| compound | space group | theory | result |
|---|---|---|---|
| Li₂KAs | No. 59 | ensemble Monte Carlo (on r2SCAN's valleys corrected by HSE06) | fall of the electrons' velocity between the field of its maximum and twice that field 30 %; maximum drift velocity of electrons 1.24 10⁷ cm/s; field at which electrons reach 90% of their maximum velocity 67 kV/cm; electron mobility along the field by Monte Carlo 190 cm²/(V s); field at the electrons' peak velocity 91 kV/cm; mean energy of electrons at 100 kV/cm 0.334 eV |
| CdBeGe₂As₄ | No. 82 | ensemble Monte Carlo (on r2SCAN's valleys corrected by HSE06) | fall of the electrons' velocity between the field of its maximum and twice that field 14 %; maximum drift velocity of electrons 1.00 10⁷ cm/s; field at which electrons reach 90% of their maximum velocity 12 kV/cm; electron mobility along the field by Monte Carlo 1400 cm²/(V s); mean energy of electrons at 100 kV/cm 0.421 eV; mean velocity of electrons over their first 50 nm at 100 kV/cm 1.77 10⁷ cm/s |
| GaZn₂LiSe₄ | No. 121 | ensemble Monte Carlo (on r2SCAN's valleys corrected by HSE06) | fall of the electrons' velocity between the field of its maximum and twice that field 36 %; maximum drift velocity of electrons 1.59 10⁷ cm/s; field at which electrons reach 90% of their maximum velocity 35 kV/cm; electron mobility along the field by Monte Carlo 540 cm²/(V s); field at the electrons' peak velocity 46 kV/cm; mean energy of electrons at 100 kV/cm 0.652 eV |